According to DFT-r2SCAN, tetragonal Pd4Nb3C3 in I4/mmm has a total magnetic moment per formula unit of 0.00 μB. At the DFT-r2SCAN level, trigonal Au5CuPt3 in P31m shows a total magnetic moment per formula unit of 0.00 μB. At the r2SCAN+rVV10 level, monoclinic Al2Ga2SiSb2Te in C2 shows a total magnetic moment per formula unit of 0.00 μB. At the DFT-r2SCAN level, cubic TcW3 in Fm-3m shows a total magnetic moment per formula unit of 0.00 μB. According to rev-vdW-DF2, hexagonal BiF3 in P63cm has a total magnetic moment per formula unit of 0.00 μB. According to DFT-r2SCAN, tetragonal BiInSmLa3As3 in P4/nmm (remark: 4f moments left out) has a total magnetic moment per formula unit of 0.00 μB. According to r2SCAN+U+rVV10, trigonal MoCaTlCl6 in P-31c has a total magnetic moment per formula unit of 0.00 μB. According to DFT-r2SCAN, cubic Mn3Cu4YO12 in Im-3 has a total magnetic moment per formula unit of 0.00 μB. At the AM05 level, CoAuCuIn in F-43m (remark: doubtful; another spin order may be lower) shows a total magnetic moment per formula unit of 0.79 μB. At the DFT-r2SCAN level, hexagonal Bi6ZnNa in P6/mmm shows a total magnetic moment per formula unit of 0.00 μB. At the r2SCAN+rVV10 level, triclinic C14H9O10S2Yb in P-1 shows a total magnetic moment per formula unit of 0.00 μB. According to DFT-r2SCAN, SrFeCdBi in I4/mmm has a total magnetic moment per formula unit of 0.00 μB. At the r2SCAN+rVV10 level, tetragonal ScBiO4 in P-421m shows a total magnetic moment per formula unit of 0.00 μB. According to r2SCAN-L, tetragonal AlMn3Nb2 in P4/mmm (remark: another spin order may be lower) has a total magnetic moment per formula unit of 4.25 μB. At the DFT-r2SCAN level, orthorhombic AuPtLa2 in Amm2 shows a total magnetic moment per formula unit of 0.00 μB. According to DFT-HSE06, GaTaN2 in P63/mmc has a total magnetic moment per formula unit of 0.00 μB. According to DFT-HSE06, Co3Ag3Cu in Cm (remark: another spin order may be lower) has a total magnetic moment per formula unit of 6.25 μB. According to DFT-r2SCAN, triclinic OsNa2SbO6 in P-1 has a total magnetic moment per formula unit of 0.00 μB. At the DFT-PBEsol level, tetragonal Au4Cr in I4/m (remark: other calculations of this phase find no net moment) shows a total magnetic moment per formula unit of 3.80 μB. At the r2SCAN+rVV10 level, BaHfSe3 in Cmcm shows a total magnetic moment per formula unit of 0.00 μB. According to SOGGA, Mn2CoIn in F-43m (remark: doubtful; another spin order may be lower) has a total magnetic moment per formula unit of 1.94 μB. According to DFT-PBEsol, tetragonal NiFe3Mn4 in P-4m2 (remark: doubtful; another spin order may be lower) has a total magnetic moment per formula unit of 2.07 μB. At the r2SCAN+U+rVV10 level, tetragonal CrBaFrF5 in I4/mmm shows a total magnetic moment per formula unit of 0.00 μB. At the BLYP level, CoNi2Zn in P4mm (remark: another spin order may be lower) shows a total magnetic moment per formula unit of 2.14 μB.